First-principles data

HSE06 with spin–orbit coupling gives p-type carriers in In6Ba4O13 (space group Iba2, no. 45) a thermoelectric power at 900 K and a carrier density of 1e+18 cm⁻³ of 591 μV K⁻¹, a thermoelectric power at 900 K and a carrier density of 1e+19 cm⁻³ of 393 μV K⁻¹, a thermoelectric power at 900 K and a carrier density of 1e+20 cm⁻³ of 196 μV K⁻¹ and a thermoelectric power at 900 K and a carrier density of 1e+21 cm⁻³ of 35 μV K⁻¹.
HSE06 with spin–orbit coupling gives p-type carriers in NiNb2Se2S4 (space group C2/m, no. 12) a thermoelectric power at 900 K and a carrier density of 1e+18 cm⁻³ of -6 μV K⁻¹, a thermoelectric power at 900 K and a carrier density of 1e+19 cm⁻³ of -6 μV K⁻¹ and a thermoelectric power at 900 K and a carrier density of 1e+20 cm⁻³ of -6 μV K⁻¹.
r2SCAN with spin–orbit coupling predicts that n-type carriers in CuBa2O2Br (space group R-3m, no. 166) has a thermoelectric power at 900 K and a carrier density of 1e+18 cm⁻³ of -739 μV K⁻¹, a thermoelectric power at 900 K and a carrier density of 1e+19 cm⁻³ of -541 μV K⁻¹, a thermoelectric power at 900 K and a carrier density of 1e+20 cm⁻³ of -343 μV K⁻¹ and a thermoelectric power at 900 K and a carrier density of 1e+21 cm⁻³ of -152 μV K⁻¹.
HSE06 with spin–orbit coupling gives n-type carriers in In2BP3O12 (space group P6_3/m, no. 176) a thermoelectric power at 900 K and a carrier density of 1e+18 cm⁻³ of -563 μV K⁻¹, a thermoelectric power at 900 K and a carrier density of 1e+19 cm⁻³ of -366 μV K⁻¹ and a thermoelectric power at 900 K and a carrier density of 1e+20 cm⁻³ of -180 μV K⁻¹.